Computed values

Formula & Symmetry & Case & Theory & Sommerfeld coefficient [mJ/(mol K²)] \\
\hline
TiFe3Al2 & P4/mmm & -2.4% biaxial strain in the (001) plane & PBEsol+DMFT & 30.300 \\
CoMn & #156 & -1.2% biaxial strain in the (10-10) plane & PBEsol+DMFT & 13.046 \\
Cr5B3 & I4/mcm & - & PBEsol+DMFT & 17.120 \\
CoSn2 & I4/mcm & - & PBEsol+DMFT & 4.752 \\